Computed values

## TiNb$_{2}$N (P4/nmm, No. 129)
r2SCAN+SOC results
cell volume per atom: 14 Å³ per atom

## yttrium fluoride carbonate (P$\bar{6}$2m, No. 189)
r2SCAN results
average electronic dielectric constant: 3.07

## FeNi$_{2}$Au (P$\bar{1}$, No. 2)
r2SCAN results
remark: the magnetic order is undecided
largest site-resolved magnetic moment: 3.19 μB
spontaneous magnetization: 1.03 T
absolute spin polarisation at the Fermi level: 46 %
energy by which FM order is favored over the best competing order: 0.0 meV per magnetic atom

## Ba2Pd2Au (C2/m)
r2SCAN results
formation energy per atom: -0.6 eV/atom

## CoTi$_{4}$(PO$_{4}$)$_{6}$ (R$\bar{3}$, No. 148), at 600 K
r2SCAN+U results
κ$_{L}$ along a in a single 100 nm grain: 1.8 W/m-K
lattice thermal conductivity along the b axis within a single 100 nm grain: 1.8 W/m-K
c-axis lattice thermal conductivity of a single 100 nm grain: 1.5 W/m-K

## ottemannite ditin trisulfide
r2SCAN+SOC results
remark: The undoped crystal's own electrons and holes change the coefficient by 10 μV/K or more up to 10¹⁹ per cm³ at 900 K, and the second set's often at heavier doping and lower temperature too. Those values hang on the gap, and on giving electrons and holes the same relaxation time. r2SCAN usually makes a gap too narrow. HSE06 gives these bands a gap of 1.23 eV
σ$_{aa}$/τ at zero doping and T = 600 K: 0.0035 ×10¹⁸ per Ω m s
σ$_{aa}$/τ at zero doping and T = 900 K: 0.086 ×10¹⁸ per Ω m s
σ$_{bb}$/τ at zero doping and T = 600 K: 0.0049 ×10¹⁸ per Ω m s
σ$_{bb}$/τ at zero doping and T = 900 K: 0.13 ×10¹⁸ per Ω m s
intrinsic c-axis conductivity per unit relaxation time (σ$_{c}$/τ) at T = 600 K: 0.0036 ×10¹⁸ per Ω m s
intrinsic c-axis conductivity per unit relaxation time (σ$_{c}$/τ) at T = 900 K: 0.080 ×10¹⁸ per Ω m s

## Mg$_{2}$ScNbN$_{4}$ (P2/m, No. 10), holes
r2SCAN+SOC results
remark: The undoped crystal's own electrons and holes change the coefficient by 10 μV/K or more up to 10¹⁸ per cm³ at 600 K and up to 10¹⁹ at 900 K, and the second set's often at heavier doping and lower temperature too. Those values, of which some even have their sign reversed, hang on the gap, and on giving electrons and holes the same relaxation time. r2SCAN usually makes a gap too narrow. HSE06 gives these bands a gap of 1.08 eV
Seebeck coefficient at 900 K and a carrier concentration of 1e+18 cm⁻³: -45 uV/K
Seebeck coefficient at 900 K and a carrier concentration of 1e+19 cm⁻³: 338 uV/K
Seebeck coefficient at 900 K and a carrier concentration of 1e+20 cm⁻³: 342 uV/K
Seebeck coefficient at 900 K and a carrier concentration of 1e+21 cm⁻³: 170 uV/K

## Ca3GaAs3 (P63/m)
HSE06 results
calculated direct band gap: 2.22 eV
calculated band gap in the presence of spin-orbit coupling: 1.75 eV

## Sn(100)/ZnTiO$_{3}$(10$\bar{1}$4) stack
r2SCAN+rVV10 with HSE06 band edges results
n-type SBH: 0.91 eV

## La$_{3}$IrNSe (P2$_{1}$/m, No. 11)
r2SCAN+rVV10 results
average QTAIM atomic volume of La: 25.4 Å^3
average QTAIM atomic volume of Ir: 37.0 Å^3
average QTAIM atomic volume of N: 16.0 Å^3
average QTAIM atomic volume of Se: 37.9 Å^3

## Li$_{4}$MnTaO$_{6}$ (C2, No. 5)
r2SCAN+U results
unsigned on-site spin magnetic moment (Mn, w/ SOC): 3.31 μB
spin contribution to the total magnetic moment with SOC: 4.00 μB per formula unit

## fluorite americium(IV) oxide
r2SCAN results
spectral position of the reflectivity minimum: 560 nm
reflectance at the dip minimum: 6 %

## weberite-type Ba$_{2}$U$_{2}$O$_{7}$
r2SCAN results
shear modulus of elasticity: 53 GPa
Young's modulus of elasticity: 138 GPa

## SrYScTe$_{4}$ (P2/m, No. 10), electrons
HSE06+SOC results
peak relaxation-time-normalized power factor at room temperature with S at least 100 μV K⁻¹ in absolute value: 6.6 ×10¹⁰ W/(m K² s)

## Pd$_{8}$AuIn$_{2}$ (C2/m, No. 12)
r2SCAN results
unscreened plasma frequency: 4.78 eV
root mean square (RMS) electron velocity on the Fermi surface: 6.01 ×10⁵ m/s
ρ$_{0λ}$ product: 14.1 ×10⁻¹⁶ Ω m²
ħω_p,min: 4.20 eV
maximum plasma frequency: 5.19 eV
resistivity × MFP along the best axis: 12.8 ×10⁻¹⁶ Ω m²

## Tl$_{4}$Dy$_{3}$ScS$_{8}$ (R$\bar{3}$m, No. 166)
r2SCAN+rVV10 results
cell volume per atom: 25 Å³ per atom

## LiCa3OsO6 (R-3c), (10-14) surface
r2SCAN results
surface energy: 1.3 J m-2

## La$_{12}$Fe$_{6}$Zn (Immm, No. 71)
r2SCAN results
total magnetic moment per atom: 0.0 μ_B/atom

## Ge$_{6}$SiC (P3m1, No. 156)
HISS results
calculated energy band gap: 0.0 eV

## Sb4AlNAs4 (I-4)
HSE06 results
frequency of the lowest Γ-point optical mode (negative values denote imaginary frequencies): 61.61 cm-1

## Ba$_{2}$MgV$_{2}$Si$_{4}$O$_{14}$ (P1, No. 1)
r2SCAN+U results
valence-band separation E$_{v1}$ − E$_{v2}$ within the VBM spin channel: 0.44 eV
absolute energy difference between the majority- and minority-spin VBMs: 2.65 eV

## Ga$_{2}$AlB$_{2}$P$_{5}$ (Cm, No. 8)
HISS results
calculated E$_{g}$ (direct): 2.059 eV

## otavite (CdCO3) (R-3c)
B3LYP results
calculated direct band gap: 5.71 eV

## Mg$_{2}$Ir$_{3}$Sn$_{2}$ (R$\bar{3}$m, No. 166)
r2SCAN results
400–700 nm absorption cross section per volume of a sphere in water in the small-particle limit: 20 μm²/μm³
700–1350 nm absorption cross section per volume of a sphere in water in the small-particle limit: 5.6 μm²/μm³

## La$_{2}$Ga$_{2}$Se (R$\bar{3}$m, No. 166)
r2SCAN+rVV10 results
mean imaginary part of the interband dielectric function from 800 to 2500 nm: 15

## Y$_{5}$PdAl$_{4}$ (P4/mmm, No. 123)
r2SCAN results
calculated energy band gap: 0.0 eV

## Ca2Pt6Si3 (P-62m)
r2SCAN results
formation energy per atom: -0.9 eV/atom

## La$_{4}$CoInTe (Cmcm, No. 63)
r2SCAN results
electric field gradient V$_{zz}$ at Co: -13.3 ×10²¹ V/m²
quadrupole asymmetry parameter for cobalt: 0.02
magnitude of the Co quadrupole coupling constant: 135 MHz
highest pure quadrupole resonance frequency of cobalt: 28.9 MHz
electric field gradient V$_{zz}$ at In: -1.33 ×10²¹ V/m²
quadrupole asymmetry parameter for indium: 0.52

## Sr$_{2}$GeAsN (P2$_{1}$/m, No. 11)
r2SCAN results
B/G ratio: 1.88
longitudinal acoustic velocity: 4.29 km/s
v$_{t}$: 2.39 km/s
average speed of sound: 2.67 km/s
Debye temperature: 277 K
amorphous limit of the lattice thermal conductivity: 0.61 W/m-K

## RbSc$_{5}$Te$_{8}$ (C2/m, No. 12), holes
r2SCAN+SOC results
remark: The undoped crystal's own electrons and holes change the coefficient by 10 μV/K or more up to 10¹⁹ per cm³ at 600 K and up to 10¹⁹ at 900 K, and the second set's often at heavier doping and lower temperature too. Those values hang on the gap, and on giving electrons and holes the same relaxation time. r2SCAN usually makes a gap too narrow. HSE06 gives these bands a gap of 0.71 eV
Seebeck coefficient at 600 K and a carrier concentration of 1e+18 cm⁻³: 210 uV/K
Seebeck coefficient at 600 K and a carrier concentration of 1e+19 cm⁻³: 282 uV/K
Seebeck coefficient at 600 K and a carrier concentration of 1e+20 cm⁻³: 142 uV/K
Seebeck coefficient at 600 K and a carrier concentration of 1e+21 cm⁻³: 33 uV/K

## NbPdAu2 (P4/mmm)
r2SCAN results
electric field gradient V$_{zz}$ at Nb: 2.65 ×10²¹ V/m²
quadrupole asymmetry parameter for niobium: 0.00
magnitude of the Nb quadrupole coupling constant: 20.5 MHz
highest pure quadrupole resonance frequency of niobium: 3.42 MHz
electric field gradient V$_{zz}$ at Pd: 3.58 ×10²¹ V/m²
quadrupole asymmetry parameter for palladium: 0.00

## La$_{4}$AsN$_{2}$Te$_{2}$ (C2/m, No. 12)
r2SCAN+rVV10 results
electric field gradient V$_{zz}$ at As: 26.3 ×10²¹ V/m²
quadrupole asymmetry parameter for arsenic: 0.18
magnitude of the As quadrupole coupling constant: 198 MHz
highest pure quadrupole resonance frequency of arsenic: 99.6 MHz
electric field gradient V$_{zz}$ at N: -1.30 ×10²¹ V/m²
quadrupole asymmetry parameter for nitrogen: 0.67